- InGa2AlP4 [Pmm2]: SCAN conventional cell volume (8 atoms) 172.2 Å³, volume per atom 21.52 Å³
- L12 PdAu₃ [Pm3̄m]: HSEsol volume of the conventional unit cell 65.16 Å³, number of formula units Z 1
- MgZnO₂ [R3̄m]: WC conventional cell volume (hexagonal axes) 114.8 Å³, number of formula units Z 3
- Hf₄S₃SeTe₄ [P3m1]: rev-vdW-DF2 unit cell volume 319.9 Å³, number of atoms in the cell 12